[PBEsol] RbRuF6 [R-3m]: unit cell volume (hexagonal axes) = 399.6 Å³, number of formula units Z = 3
[r²SCAN+U] Li2Mn(CO3)(PO4) [P21/m]: volume of the unit cell = 266.2 Å³, number of formula units Z = 2
[HSE06] gahnite (Al2O4Zn): volume of the conventional unit cell (Z = 8) = 527.6 Å³, volume per atom = 9.422 Å³
[r²SCAN] orthorhombic Gd2Mg2O5 [Pnnm]: unit cell volume = 244.8 Å³, number of atoms in the cell = 18
[r²SCAN] rhombohedral Ca13F43Sc6 [R3]: unit cell volume (hexagonal axes, Z = 3) = 2210 Å³
[HSE06] cubic AlH3 [Fd-3m]: conventional cell volume = 730.2 Å³, number of formula units Z = 16
[HSE06] cubic HfPbS3 [Pm-3m]: volume of the unit cell (Z = 1) = 119.7 Å³, volume per atom = 23.95 Å³
[vdW-DF-cx] tetragonal Lu2CH2 [I-4m2]: volume of the conventional unit cell = 194.2 Å³, number of atoms in the cell = 10